Simulation summary

AlMg4La5 (space group P4/mmm)
functional: DFT (r2SCAN)
elastic constant (C11): 48.9 GPa
elastic constant (C12): 31.4 GPa
elastic constant (C13): 29.2 GPa
elastic constant (C33): 47.3 GPa
elastic constant (C44): 36.8 GPa
elastic constant (C66): 38.2 GPa

NiBiLaBaO6 (space group P1)
functional: r2SCAN+U
remark: without LO-TO splitting
highest zone-center phonon: 595 cm-1

magnesium boron nitride (space group P4/mmm)
functional: PET-MAD-S 1.6 (machine-learned potential)
shear modulus (Hill average): 50.10 GPa
Young's modulus (Hill average): 131.7 GPa
elastic constant C11: 275.5 GPa
elastic constant C12: 26.23 GPa
elastic constant C13: 42.78 GPa
elastic constant C33: 292.9 GPa

V8Ga4CN3 (space group P-3m1)
functional: DFT (r2SCAN)
elastic constant (C11): 306 GPa
elastic constant (C12): 62.7 GPa
elastic constant (C13): 109 GPa
elastic constant (C33): 208 GPa
elastic constant (C44): 140 GPa
elastic constant (C14): -0.8 GPa

InSiS3 (space group P1)
functional: r2SCAN+rVV10
density: 3.37 g/cm³
energy above competing phases: 23 meV/atom
cohesive energy: 4.05 eV/atom

MgP2 (space group Cmce)
functional: HSE06 + spin-orbit coupling
undoped Seebeck coefficient (a, 900 K): -363 μV/K
undoped Seebeck coefficient (b, 900 K): -346 μV/K
undoped Seebeck coefficient (c, 900 K): -483 μV/K

PtNd2BaO5 (space group P4/mbm), (001) face, terminated by a half layer of O over Nd2O, from the bulk band edges
functional: hybrid DFT (HSE06)
remark: 4f levels left out
surface electron affinity: 2.31 eV

AlPtO4 (space group P-42_1m)
functional: OFR2
density of states within about 0.4 eV of the Fermi level: 0.459 states/eV per atom

AuSr4Sb2 (space group R-3m)
functional: r2SCAN+rVV10
states at the Fermi level: 0.40 per eV per atom

Zn3Au2La2 (space group C2/m)
functional: DFT (r2SCAN)
resistivity times mean free path along worst axis: 23.2 ×10⁻¹⁶ Ω m²

NbSTe (space group Cm), at 6 GPa
functional: rev-vdW-DF2
remark: doubtful: the average over energy may be far from the value at the Fermi level itself, and can even change the other way
density of states within about 0.4 eV of the Fermi level: 0.683 states/eV per atom

Ta3C2P (space group P6_3/mmc), at the lattice parameters of Zr3C2P
functional: DFT (r2SCAN)
density of states within about 0.4 eV of the Fermi level: 0.521 states/eV per atom